Rb₂LiGdF₆ (Fm3̄m) by r²SCAN shifted to the HSE06 gap => refractive index in the long-wavelength limit 1.47, ε∞ 2.17, n(589 nm) 1.48, Abbe number 100, direct-transition absorption onset at α = 1 × 10⁴ cm⁻¹ 9.04 eV, theoretical absorption edge offset above Eg 0.15 eV
YGaF₆ (Fm3̄m), holes by r²SCAN + spin-orbit coupling => thermoelectric power (TEP) at room temperature with doping of 1e+18 per cubic centimetre 826 uV/K, thermoelectric power (TEP) at room temperature with doping of 1e+19 per cubic centimetre 628 uV/K, thermoelectric power (TEP) at room temperature with doping of 1e+20 per cubic centimetre 430 uV/K, thermoelectric power (TEP) at room temperature with doping of 1e+21 per cubic centimetre 232 uV/K
Ta2RuNiSi2 (R3m), neutral Ru vacancy, 24-atom cell, from the pure elements by DFT (PBEsol) => formation enthalpy 2.39 eV
V₅Fe₃ (P4/mmm) by DFT (r2SCAN) => lightness (L*) 80, a* (CIELAB colour) 1, b* coordinate in CIELAB colour space 3, CIELAB chroma C* 3
Rb₂AgNiF₆ (Fm3̄m) by LAK => DOS within ~0.2 eV of EF 0.144 states/eV per atom, degree of spin polarisation around EF 100 %, highest spin magnetic moment among all atomic sites 1.413 Bohr magnetons
C₃H₄AgN₃ (Pna2₁) by r²SCAN+rVV10 => stiffness matrix element C44 5.8 GPa, stiffness matrix element C55 5.6 GPa, stiffness matrix element C66 9.6 GPa
sapphire (Al₂O₃), H at an interstitial site next to Si incorporated on the Al sublattice (Hᵢ–Si_{Al}) by PBE0 => complex binding energy for Si_{Al}⁺ + Hᵢ⁺ -> (Si_{Al}–Hᵢ)²⁺ (isolated defects minus complex) -0.37 eV, complex binding energy for Si_{Al}⁺ + Hᵢ⁻ -> (Si_{Al}–Hᵢ)⁰ (isolated defects minus complex) 0.54 eV
RbAgPuCl₅ (C2/c) by hybrid DFT (HSE06) => theoretical Eg 3.50 eV